Q: What does PET-MAD-S 1.6 (machine-learned potential) give for InGaAlPAs$_{2}$ in Cc?
A: The volume of the conventional unit cell is 568.3 Å³ and the number of atoms in the cell is 24.

Q: What does DFT-r2SCAN give for Sc$_{3}$IrGa$_{5}$ in Amm2?
A: The volume of the conventional unit cell (Z = 2) is 313.6 Å³ and the volume per atom is 17.42 Å³.